At the DFT-LDA level, Mn3Ge [R-3m] (remark: another spin order may be lower) shows a magnetic moment per formula unit of 6.05 μB. According to r2SCAN+rVV10, Ca6PN3 [R3] has a magnetic moment per formula unit of 0.00 μB. At the r²SCAN level, RhBe5 [F-43m] shows a magnetic moment per formula unit of 0.00 μB. At the r²SCAN level, Ti6Pd5Sn [Immm] shows a magnetic moment per formula unit of 0.00 μB. According to r2SCAN+U, lithiomarsturite (LiCa2Mn2Si5O14(OH)) has a magnetic moment per formula unit of 0.00 μB. According to r²SCAN, MoRu3P2 [Pmc21] has a magnetic moment per formula unit of 0.00 μB. At the r²SCAN level, LiNbFeAl [F-43m] shows a magnetic moment per formula unit of 1.0 μB. According to r²SCAN, Sc6Rh7Al16 [Fm-3m] has a magnetic moment per formula unit of 0.00 μB.